Compound	Symmetry	Theory	Shear modulus [GPa]	Young's modulus of elasticity [GPa]	Poisson's ratio ν	Mass density [g cm⁻³]	B [GPa]	Universal elastic anisotropy index
V2MoRh3	P4/mmm	DFT (r2SCAN)	117	305	0.31	10.2	266	0.88